Computed values

orthorhombic CuKS (Pnma, #62), copper monovacancy (V_Cu), under the most favorable growth conditions for the defect by r2SCAN+rVV10 with HSE06 band edges => formation energy E_f of the defect with charge +1 for a Fermi level at the top of the valence band 0.84 eV, formation energy E_f of the defect with charge 0 for a Fermi level at the top of the valence band 1.42 eV, formation energy E_f of the defect with charge -1 for a Fermi level at the top of the valence band 2.41 eV
Ba8Rh3Pt (R-3m) by r2SCAN+rVV10 => DOS at the Fermi level 0.70 per eV per atom
orthorhombic potassium calcium bromide (Cmcm, #63), (001) biaxial strain, ε = -1.5% by HSE => minimum optical phonon frequency ω_min at the Γ point (imaginary modes negative) 38.77 1/cm
monoclinic AlHf2Si (P2_1/m, #11) by r²SCAN => imaginary part of the interband dielectric function at 0.5 eV 27, imaginary part of the interband dielectric function at 0.75 eV 21, imaginary part of the interband dielectric function at 1 eV 20, imaginary part of the interband dielectric function at 1.25 eV 20, imaginary part of the interband dielectric function at 1.5 eV 20, imaginary part of the interband dielectric function at 2 eV 19